Calculated properties

crystal; symmetry; functional; total magnetic moment per atom [μB per atom]
LaMn2GeSi; I4mm; PBEsol+SOC; 0.7